We ran r²SCAN+U with the gap of HSE06, with independent particles on Ni2GeO4 [Fd-3m] (gap: HSE06, wavelength: 205, period: 100, width: 30, height: 150) and found that its optical constant n of the film at a wavelength of 205 nm is 2.28 and its Im(ñ) of the film at 205 nm is 0.87.